Computed values

crystal & symmetry & system & functional & remark & cleavage energy [J/m2] \\
\hline
antimony trisulfide & C2/m, #12 & ultrathin sheet, 2 layers & PET-OMat-S+D3(BJ) (machine-learned potential) & - & 0.30 \\
ReMoS$_{2}$Se$_{2}$ & Cm, #8 & ultrathin sheet, 2 layers & PBE+D3(BJ) & - & 0.60 \\
rhombohedral graphite (carbon) & R$\bar{3}$m, #166 & ultrathin sheet, 4 layers & r2SCAN & doubtful: it includes the strain energy of another functional's geometry & 0.08 \\
H2NiO2 & P-3m1 & sheet, 4 layers & r2SCAN+rVV10 & - & 0.72 \\
monoclinic molybdenum ditelluride & - & ultrathin sheet, 1 layer & LDA & - & 0.24 \\
ordered Hf$_{0.5}$Zr$_{0.5}$S$_{2}$ & P2/m, #10 & ultrathin sheet, 1 layer & PBE+D3(BJ) & - & 0.40 \\
tungsten disulfide & P6$_{3}$/mmc, #194 & ultrathin sheet, 1 layer & PET-OMat-S+D3(BJ) (machine-learned potential) & - & 0.53 \\
ordered In$_{0.5}$Ga$_{0.5}$Se & R3m, #160 & ultrathin sheet, 2 layers & PET-OMAD-S+D3(BJ) (machine-learned potential) & - & 0.50 \\
AlSe & C2/m & sheet, 5 layers & r2SCAN+D3(BJ) & - & 0.24 \\
titanium oxybromide & Pmmn, #59 & ultrathin sheet, 2 layers & r2SCAN+D3(BJ) & doubtful & 0.27 \\
yttrium chloride & C2/m, #12 & ultrathin sheet, 1 layer & PET-OMAD-S+D3(BJ) (machine-learned potential) & - & 0.23 \\
ZrTiSeS5 & Pm & sheet, 1 layer & PET-OMAD-S+D3(BJ) (machine-learned potential) & - & 0.64 \\